DFT results

NaLiCl2 [Pmc2_1, #26] by r2SCAN+rVV10 -> conventional cell volume 192.2 Å³, number of formula units Z 2, volume per atom 24.03 Å³
Cr3MnB2 [Fmm2, #42] by r²SCAN -> unit cell volume (24 atoms) 223.7 Å³
Mg3ZnSeS3 [Pm-3m, #221] by SevenNet-l3i5 (machine-learned potential) -> volume of the conventional unit cell (8 atoms) 147.2 Å³, volume per atom 18.40 Å³
YMg5 [P6/mmm, #191] by TM -> cell volume V (6 atoms) 146.0 Å³
Hg2SeTe [P3m1, #156] by MACE-MPA-0 (machine-learned potential) -> volume of the conventional unit cell 136.2 Å³, number of formula units Z 1
CsCl-type YZn by MACE-MPA-0 (machine-learned potential) -> unit cell volume (2 atoms) 45.73 Å³, volume per atom 22.86 Å³
TaCu3 [Pm-3m, #221] by HSE12 -> volume of the conventional unit cell 55.40 Å³, number of formula units Z 1, volume per atom 13.85 Å³
Pt2Si (diplatinum silicide) [P6_3/mmc, #194] by MACE-MPA-0 (machine-learned potential) (remark: doubtful: it relaxed to a cell whose proportions differ from the given one's by over 8%) -> unit-cell volume 89.87 Å³, number of formula units Z 2, volume per atom 14.98 Å³
Cu2ZnSiO4 [Pc, #7] by r²SCAN -> cell volume V (Z = 2) 178.6 Å³
Eu2Zn7Al [P-4m2, #115] by HSE06 -> volume of the unit cell 204.8 Å³, number of atoms in the cell 10
K3AuGe4 [Pmmn, #59] by r²SCAN -> volume of the unit cell 486.6 Å³, number of atoms in the cell 16
Lu4Co2Sn5 [C2/m, #12] by r²SCAN -> conventional cell volume (Z = 2) 485.7 Å³
Sb2Se2Te [R-3m, #166] by LDA -> cell volume (hexagonal axes) 409.4 Å³, number of formula units Z 3
Ho2Rh3Ge5 [Ibam, #72] by r²SCAN -> volume of the unit cell (Z = 4) 703.2 Å³
CaNi10P6 [Pnma] by r²SCAN -> conventional cell volume (68 atoms) 871.8 Å³
Ce2CoZrO6 [Fm-3m, #225] by SevenNet-0 (machine-learned potential) -> unit cell volume (Z = 4) 519.2 Å³